Computed values

Crystal & Space group & Functional & Electron–phonon coupling constant λ & Relative contribution of the three lowest phonon branches to λ [%] & Superconducting T$_{c}$ [K] & Superconducting critical temperature T$_{c}$ (anisotropic calculation) [K] & McMillan superconducting critical temperature [K] & Allen–Dynes T$_{c}$ [K] \\
\hline
YRu4Sn6 & I-42m & r2SCAN & 0.47 & 17 & 0.72 & 0.75 & 0.83 & 0.84 \\